Computed values

CrTa₃Zr₂ (#166); rMS-RPBEl; unit cell volume (hexagonal axes): 337.5 Å³; number of formula units Z: 3
AlGa₂Ta (#139); r²SCAN; unit cell volume: 123.7 Å³; number of formula units Z: 2
Ag₃IrMg₄ (#123); r²SCAN; unit cell volume: 136.7 Å³; number of atoms in the cell: 8; volume per atom: 17.09 Å³
Li2TeO4 (C2/c); LDA; cell volume (Z = 4): 290.6 Å³
uvarovite (Cr₂Ca₃Si₃O₁₂); BLYP; cell volume V: 1822 Å³; number of atoms in the cell: 160; volume per atom: 11.39 Å³
AlHf₄ (#87); HISS; unit-cell volume (Z = 2): 213.3 Å³
TaVO5 (Pnma); r2SCAN+rVV10; unit cell volume (28 atoms): 457.5 Å³
CaPd6CdC (F-43m); r²SCAN; unit cell volume (Z = 4): 549.7 Å³